Crystal, Space group, Theory, Result
SnRh4Mn3, "I4/mmm, tetragonal", r²SCAN, distance between the nearest manganese and rhodium atoms 2.64 Å; distance between the nearest rhodium and tin atoms 2.69 Å
K2CuF4, Cmce, r²SCAN, distance between the nearest copper and fluorine atoms 1.90 Å; distance between the nearest potassium and fluorine atoms 2.61 Å
MnPbGe2Cl8, "P-1, triclinic", r2SCAN+U+rVV10, distance between the nearest germanium and chlorine atoms 2.36 Å; distance between the nearest manganese and chlorine atoms 2.48 Å; distance between the nearest lead and chlorine atoms 2.86 Å
ZnAgPdLa, "R3m, rhombohedral", r²SCAN, distance between the nearest palladium and zinc atoms 2.63 Å; distance between the nearest silver and zinc atoms 2.74 Å; distance between the nearest lanthanum and silver atoms 3.08 Å
Sn4Pt2Cr, "R-3m, rhombohedral", r²SCAN, distance between the nearest platinum and tin atoms 2.69 Å; distance between the nearest chromium and platinum atoms 2.70 Å
K3Ag2PdBr9, P-3m1, r2SCAN+rVV10, distance between the nearest palladium and bromine atoms 2.54 Å; distance between the nearest silver and bromine atoms 2.66 Å; distance between the nearest potassium and bromine atoms 3.58 Å
GaZn3, "P21/m, monoclinic", r²SCAN, distance between the nearest zinc and gallium atoms 2.49 Å; NN Zn–Zn separation 2.49 Å
V3SI7, Cm, r2SCAN+U+rVV10, distance between the nearest vanadium and sulfur atoms 2.36 Å; distance between the nearest vanadium and iodine atoms 2.75 Å
USc3Na4S8, "R-3m, rhombohedral", r²SCAN, distance between the nearest scandium and sulfur atoms 2.62 Å; distance between the nearest uranium and sulfur atoms 2.74 Å; distance between the nearest sodium and sulfur atoms 2.80 Å
C10H13NO4, P-1, r2SCAN+rVV10, distance between the nearest hydrogen and nitrogen atoms 1.01 Å; distance between the nearest carbon and hydrogen atoms 1.09 Å; distance between the nearest carbon and oxygen atoms 1.22 Å; distance between the nearest carbon and nitrogen atoms 1.31 Å; NN C–C separation 1.41 Å
C5H6Cl2GaN, "P-1, triclinic", r2SCAN+rVV10, distance between the nearest hydrogen and carbon atoms 1.08 Å; distance between the nearest nitrogen and carbon atoms 1.34 Å; distance between the nearest hydrogen and gallium atoms 1.53 Å; distance between the nearest gallium and chlorine atoms 2.20 Å
Sr2FePtO6, C2/m, r2SCAN+U, distance between the nearest iron and oxygen atoms 1.98 Å; distance between the nearest platinum and oxygen atoms 1.98 Å; distance between the nearest strontium and oxygen atoms 2.52 Å
MnYbF5, "C2/c, monoclinic", r2SCAN+U, distance between the nearest manganese and fluorine atoms 2.02 Å; distance between the nearest ytterbium and fluorine atoms 2.11 Å
ZrNa3F7, "Cm, monoclinic", r²SCAN, distance between the nearest zirconium and fluorine atoms 2.05 Å; distance between the nearest sodium and fluorine atoms 2.24 Å
CuMgGe, "P4/nmm, tetragonal", r²SCAN, distance between the nearest copper and germanium atoms 2.49 Å; distance between the nearest magnesium and germanium atoms 2.73 Å
C8H12N2O4S2Zn, "P21, monoclinic", r2SCAN+rVV10, distance between the nearest nitrogen and hydrogen atoms 1.02 Å; distance between the nearest hydrogen and carbon atoms 1.09 Å; distance between the nearest carbon and oxygen atoms 1.24 Å; distance between the nearest carbon and sulfur atoms 1.80 Å; distance between the nearest zinc and oxygen atoms 2.00 Å
InZn8Ag4, "Pmm2, orthorhombic", r²SCAN, NN Zn–Zn separation 2.63 Å; distance between the nearest silver and zinc atoms 2.71 Å; distance between the nearest zinc and indium atoms 2.79 Å
ZnAg4Sr, "P-6m2, hexagonal", r²SCAN, distance between the nearest silver and zinc atoms 2.74 Å; NN Ag–Ag separation 2.78 Å; distance between the nearest strontium and silver atoms 3.33 Å
BaLa2In2, P4/mbm, r²SCAN, NN La–La separation 3.21 Å; distance between the nearest lanthanum and indium atoms 3.35 Å; NN Ba–Ba separation 3.67 Å
TiAlLa3Se7, "P63, hexagonal", r2SCAN+rVV10, distance between the nearest aluminum and selenium atoms 2.36 Å; distance between the nearest titanium and selenium atoms 2.68 Å; distance between the nearest lanthanum and selenium atoms 3.00 Å
Sn4AuPd3Ca2, "P-4m2, tetragonal", r²SCAN, distance between the nearest palladium and tin atoms 2.60 Å; distance between the nearest gold and tin atoms 2.70 Å; distance between the nearest calcium and tin atoms 3.45 Å
IrRu2Y3, "P4/mmm, tetragonal", r²SCAN, distance between the nearest yttrium and ruthenium atoms 2.93 Å; distance between the nearest yttrium and iridium atoms 2.96 Å
HfY2CaO6, "R3, rhombohedral", r²SCAN, distance between the nearest hafnium and oxygen atoms 2.06 Å; distance between the nearest yttrium and oxygen atoms 2.20 Å; distance between the nearest calcium and oxygen atoms 2.28 Å
CrCo3Se4, "P-43m, cubic", r²SCAN, distance between the nearest cobalt and selenium atoms 2.40 Å; distance between the nearest chromium and selenium atoms 2.42 Å
Pd3Ba4, "I-43d, cubic", r²SCAN, distance between the nearest barium and palladium atoms 3.18 Å
ULa3Rb3Se8, "R-3m, rhombohedral", r2SCAN+rVV10, distance between the nearest uranium and selenium atoms 2.87 Å; distance between the nearest lanthanum and selenium atoms 3.01 Å; distance between the nearest rubidium and selenium atoms 3.45 Å
C24H24Cl2N8O4Pt, "P-1, triclinic", r2SCAN+rVV10, distance between the nearest hydrogen and chlorine atoms 2.20 Å
Fe2O4B warwickite, "P21/c, monoclinic", r2SCAN+U, distance between the nearest boron and oxygen atoms 1.35 Å; distance between the nearest iron and oxygen atoms 1.98 Å
CeBr3, P63/m, r2SCAN+U, distance between the nearest cerium and bromine atoms 3.07 Å
Mo2Ba3O8, "C2, monoclinic", r2SCAN+U, distance between the nearest molybdenum and oxygen atoms 1.83 Å; distance between the nearest barium and oxygen atoms 2.64 Å
PbGe3Br8, "R-3m, rhombohedral", r2SCAN+rVV10, distance between the nearest germanium and bromine atoms 2.82 Å; distance between the nearest lead and bromine atoms 3.00 Å
SnAuNb2, "P4/mmm, tetragonal", r²SCAN, distance between the nearest gold and tin atoms 2.87 Å; NN Nb–Nb separation 2.87 Å